DFT results

Formula & Symmetry & Theory & Valence band edge splitting ΔEv between spin channels [eV] & E_CBM(opposite spin) − E_CBM [eV] \\
\hline
KLi₂CeBr₆ & R3 & r2SCAN+U & 1.23 & 0.85 \\
Rb3LaU2S6 & C2/m & r2SCAN+rVV10 & 2.79 & 0.30 \\
Na₃MnTi₂Se₆ & P-1 & r2SCAN & 0.66 & 0.22 \\
CeBiO₂Cl₂ & P4mm & r2SCAN+U & 2.25 & 0.00 \\